Computed values

## monoclinic AsIn$_{4}$NP$_{2}$ (Pm), Sn$_\text{As}$, 1 in 4
GAM results
remark: doubtful: it includes the strain energy of another functional's geometry
substitution energy: 1.75 eV

## rhombohedral ordered In$_{0.75}$Ga$_{0.25}$Sb (R3m)
PBEsol results
density of states within about 0.2 eV of the Fermi energy: 0.044 states/eV per atom
G$_{VRH}$: 21.98 GPa
Hill-averaged Young's modulus: 56.61 GPa
C11: 76.73 GPa
C12: 29.74 GPa
C13: 25.51 GPa